First-principles data

At the r2SCAN level, ZnScCrS4 (#74) (calculated at 600 K) shows a Λ_median of heat-carrying phonons of 81 nm, a κ-weighted median phonon speed of 3.2 km/s and a median τ_ph (heat carriers) of 18 ps.
According to r2SCAN, Ba6Lu2W3O18 (#166) (calculated at 600 K) has a Λ_median of heat-carrying phonons of 6.5 nm, a κ-weighted median phonon speed of 2.3 km/s and a median τ_ph (heat carriers) of 2.7 ps.
According to r2SCAN, Pd (palladium) (calculated at 600 K) has a Λ_median of heat-carrying phonons of 4.6 nm, a κ-weighted median phonon speed of 2.1 km/s and a median τ_ph (heat carriers) of 1.8 ps.
According to r2SCAN, melilite-type Er2Be2GeO7 (calculated at 600 K) has a Λ_median of heat-carrying phonons of 28 nm, a κ-weighted median phonon speed of 3.3 km/s and a median τ_ph (heat carriers) of 6.9 ps.
According to r2SCAN+U, MgMo2O2(PO4)2 (#2) (calculated at 600 K) has a Λ_median of heat-carrying phonons of 6.7 nm, a κ-weighted median phonon speed of 3.4 km/s and a median τ_ph (heat carriers) of 2.0 ps.
According to r2SCAN, SrTiSi2O7 (Cmcm) (at 300 K) has a Λ_median of heat-carrying phonons of 6.1 nm, a κ-weighted median phonon speed of 3.2 km/s and a median τ_ph (heat carriers) of 2.5 ps.
At the r2SCAN+U level, Zn2CoO4 (P4122) (at 300 K) shows a Λ_median of heat-carrying phonons of 180 nm, a κ-weighted median phonon speed of 3.5 km/s and a median τ_ph (heat carriers) of 37 ps.
According to r2SCAN+rVV10, MgMnGa4Se8 (C2) (at 600 K) has a Λ_median of heat-carrying phonons of 41 nm, a κ-weighted median phonon speed of 2.1 km/s and a median τ_ph (heat carriers) of 19 ps.
According to r2SCAN, Ba4AgCuO6 (#63) (calculated at 300 K) has a Λ_median of heat-carrying phonons of 34 nm, a κ-weighted median phonon speed of 2.3 km/s and a median τ_ph (heat carriers) of 15 ps.
According to r2SCAN+rVV10, AuF2 (gold(II) fluoride) (#71) (calculated at 300 K) has a Λ_median of heat-carrying phonons of 20 nm, a κ-weighted median phonon speed of 3.3 km/s and a median τ_ph (heat carriers) of 6.8 ps.
According to r2SCAN, ZnCrO4 (zinc chromate(VI)) (#63) (calculated at 300 K) has a Λ_median of heat-carrying phonons of 18 nm, a κ-weighted median phonon speed of 2.9 km/s and a median τ_ph (heat carriers) of 5.5 ps.
According to r2SCAN, wurtz-stannite Cu2MgSiS4 (calculated at 300 K) has a Λ_median of heat-carrying phonons of 130 nm, a κ-weighted median phonon speed of 2.7 km/s and a median τ_ph (heat carriers) of 42 ps.